Calculated properties

## Pb1 Se1 Sn1 Te1 (space group Pmm2)
HSE results
lowest zone-centre optic mode frequency (negative when imaginary): 39.80 cm⁻¹

## Cl2 Pt1 S2 (space group C2/m), uniaxial ε_[010] = +2.4%, ε⊥ = 0
r2SCAN+D3(BJ) results
lowest zone-centre optic mode frequency (negative when imaginary): 100.6 cm⁻¹

## Nb2 Pt1 S4 Se2 (space group P3m1)
HSE06+D3(BJ) results
lowest zone-centre optic mode frequency (negative when imaginary): 32.81 cm⁻¹

## Mn3 O8 V2 (space group P1̄)
GGA-PBEsol results
lowest zone-centre optic mode frequency (negative when imaginary): -43.70 cm⁻¹

## As2 Ba1 Ga2 O7 (space group R32)
MACE-MPA-0 (machine-learned potential) results
lowest zone-centre optic mode frequency (negative when imaginary): -59.92 cm⁻¹

## Ga4 La4 S1 Se1 (space group C2/m)
r²SCAN results
lowest zone-centre optic mode frequency (negative when imaginary): 84.37 cm⁻¹

## As1 Au1 Ca1 (space group P6̄m2), uniaxial [11̄00] strain of +1.5%
optPBE-vdW results
lowest zone-centre optic mode frequency (negative when imaginary): -26.37 cm⁻¹

## D03 Cu₃Al, uniaxial [001] strain of +2%
EAM (force field) results
lowest zone-centre optic mode frequency (negative when imaginary): 156.9 cm⁻¹